| crystal | symmetry | system | functional | remark | result |
|---|---|---|---|---|---|
| CuPtCoTi | Pmmm | - | DFT-r2SCAN | - | bulk modulus B_0 176 GPa |
| YOsGe3 | I4mm | - | rev-vdW-DF2 | - | volume 19.8 Å³ per atom |
| Ag2Mn3O8 | C2/m | - | r²SCAN+U | metallic, and in good metals electrons carry most of the heat | K/μ 2.93; longitudinal elastic wave velocity (v_l) 5.86 km s⁻¹; sound velocity v_T (shear mode) 2.84 km s⁻¹; average sound velocity 3.19 km s⁻¹; Debye temperature (Θ_D) 424 K; minimum phonon thermal conductivity 1.3 W/m-K |
| zabuyelite (Li2CO3) | C2/c | - | DFT-HSE06 | - | net spin moment 0.00 μB per atom |
| BeB2C2 | Pmmn | neutral B_C center (site 1 of 3), 40-site supercell | DFT-HSE06 | - | calculated largest energy gap near the Fermi level 0.251 eV; calculated E_LUMO − E_HOMO 0.000 eV |
| MgNiRhIn | F-43m | - | DFT-r2SCAN | - | mass per unit volume 8.30 g/cm^3 |
| SnGa6Ag | P-1 | - | DFT-r2SCAN | - | bandgap calculated with spin–orbit coupling (SOC) 0.00 eV |
| Ti8CN7 | Fm-3m | at 300 K | DFT-r2SCAN | - | cubic-to-harmonic force ratio in percent at classical thermal displacements 13; four-phonon scattering as a percentage of all scattering of heat-carrying phonons 7 |